Calculated properties

Crystal  Space group  Theory  Result
Sn3ZnS4  P3m1  MACE-MPA-0 (machine-learned potential)  volume of the unit cell (Z = 1) 254.9 Å³
Fe3Sn7  Im-3m  r²SCAN  unit cell volume 839.6 Å³; number of atoms in the cell 40
ZrTaCo2H6  Amm2  r²SCAN  volume of the conventional unit cell 148.6 Å³; number of atoms in the cell 20; volume per atom 7.430 Å³
Pb5Hg2Se2Te5  R3m  r²SCAN  unit cell volume (hexagonal axes) 1332 Å³; number of formula units Z 3